Computed values

Within DFT (PBEsol), TiSiC₂ (space group P4̄m2, #115) is found to have a formation energy per atom of -0.11 eV per atom.

Hg₂Cd (space group I4/mmm, #139) was studied in DFT (r2SCAN), where its formation energy per atom equals 0.01 eV per atom.

Within DFT (r2SCAN), Hf₃Ni₂CuGa₃ (space group P6̄2m, #189) is found to have a formation energy per atom of -0.58 eV per atom.

Within DFT (PBE), HfSiC2 (space group P3m1) is found to have a formation energy per atom of -0.08 eV per atom.

Within DFT (r2SCAN), YNiPb₂ (space group Cmcm, #63) is found to have a formation energy per atom of -0.30 eV per atom.

Experimentally, ZnAs2 (P21/c) has a formation enthalpy of -7.6 kcal/mol, or -0.11 eV/atom (298 K). monoclinic zinc diarsenide was studied in hybrid DFT (HSE06), where its formation energy per atom equals -0.23 eV per atom.

CuTaS₃ (space group Pnma, #62) was studied in DFT (PBE), where its formation energy per atom equals -0.78 eV per atom.

LiBeSi (space group P4/nmm, #129) was studied in DFT (PBEsol), where its formation energy per atom equals -0.04 eV per atom.

Tl₂MgO₄ (space group Fd3̄m, #227) was studied in hybrid DFT (HSE06), where its formation energy per atom equals -1.14 eV per atom.

Li3ZrN2 (space group P-3m1) was studied in DFT (r2SCAN), where its formation energy per atom equals -0.81 eV per atom.

Experimentally, Na2SO4 (Fddd) has a formation enthalpy of -1385 kJ/mol (298 K). Na2SO4 (space group C2) was studied in hybrid DFT (HSE06), where its formation energy per atom equals -1.82 eV per atom.

Li2LaPd2As2 (space group R-3m) was studied in DFT (r2SCAN), where its formation energy per atom equals -1.02 eV per atom.

Within r2SCAN+rVV10, CuGa₂I₇ (space group P1, #1) is found to have a formation energy per atom of -0.48 eV per atom.

Within revTPSS, SrCaFe4As4 (space group Cmmm) (remark: doubtful: it includes the strain energy of another functional's geometry) is found to have a formation energy per atom of -0.51 eV per atom.

YbAgSb₂ (space group P4/nmm, #129) was studied in r2SCAN+rVV10, where its formation energy per atom equals -0.62 eV per atom.

TaHfC₂ (space group R3̄m, #166) was studied in DFT (PBEsol), where its formation energy per atom equals -0.90 eV per atom.